Calculated properties

Calculations on CuAu6In (P4/mmm) with r²SCAN yield a wavelength of the dip in R(λ) of 520 nm and a reflectance at the local minimum of the reflection spectrum of 50 %.
Calculations on ZnPdBr6 (C2/m) with r2SCAN+rVV10 shifted to the HSE06 gap yield a calculated blueshift of the absorption onset from the bandgap of 0.26 eV, a threshold energy for direct absorption of 10 per micrometer of 1.64 eV, an optical absorption coefficient for vertical transitions at a wavelength of 589 nm of 39 per μm and an ideal solar cell efficiency η (thickness L = 0.5 μm, direct absorption) of 25.8 %.
Calculations on CaHNSr (R3m, no. 160) with TPSS (remark: doubtful) yield a harmonic average of the effective mass of holes over crystal directions of 3.264 m₀.
Calculations on InTe (Fm-3m) with B3LYP yield a heat of formation of -0.33 eV/atom. As measured, InTe (I4/mcm) has a formation enthalpy of -0.373 eV/atom (298 K).
With r2SCAN+rVV10, we obtain for Br6Na3Sc (P-31c, no. 163) a phonon free energy at 50 K of 21 meV/atom, a phonon free energy at 100 K of 14 meV/atom, a phonon free energy at 200 K of -13 meV/atom, a phonon free energy at 298 K of -52 meV/atom, a phonon free energy at 600 K of -215 meV/atom and a phonon free energy at 1000 K of -491 meV/atom.
With PET-OMAD-S (machine-learned potential), we obtain for CdS4Sn3 (R-3m, no. 166) an atomic volume of 22.6 Å3/atom.
With HSE, we obtain for CeN2PaTe (I4mm, no. 107) a maximum magnitude of the atomic-sphere moment μ(Ce) of 0.92 Bohr magnetons.
With r²SCAN, we obtain for CoN4VY2 (C2, no. 5) an atomic volume of 12.7 Å3/atom.